{"compound": "SnCdTe₂", "space_group": "#166", "method": "PBE", "unit-cell volume (hexagonal axes, Z = 3) [Å³]": 372.1}
{"compound": "Al4NP2Sb", "space_group": "P1", "method": "PET-OMAD-S (machine-learned potential)", "cell volume (16 atoms) [Å³]": 320.3}
{"compound": "bcc Nb", "method": "BLYP", "conventional cell volume (2 atoms) [Å³]": 37.51, "volume per atom [Å³]": 18.76}
{"compound": "Mo₂RuNi", "space_group": "#139", "method": "revTPSS", "conventional cell volume [Å³]": 109.2, "number of atoms in the cell": 8}
{"compound": "Cr₃Re", "space_group": "#123", "method": "r2SCAN", "unit cell volume (Z = 1) [Å³]": 48.92}
{"compound": "TiIrRh₂", "space_group": "#123", "method": "r2SCAN", "volume of the unit cell [Å³]": 56.20, "number of atoms in the cell": 4}
{"compound": "Ga₄Al₃P₃Sb₄", "space_group": "#160", "method": "HISS", "unit cell volume (hexagonal axes) [Å³]": 1042, "number of formula units Z": 3}
{"compound": "PtRh₃", "space_group": "#123", "method": "r2SCAN", "unit-cell volume [Å³]": 56.43, "number of formula units Z": 1}